{"formula": "Nb3BaO6", "sg": "P-62m, #189", "xc": "GGA-PBEsol", "unit cell volume [Å³]": 147.0, "number of formula units Z": 1}
{"formula": "TbNdCs2Te4", "sg": "P2/c, #13", "xc": "r²SCAN", "unit cell volume [Å³]": 656.8, "number of formula units Z": 2}